Simulation summary

We ran PBEsol+DMFT on BaCaCoNaN in Imma and found that its electronic specific-heat coefficient γ is 9.855 mJ/(mol K²).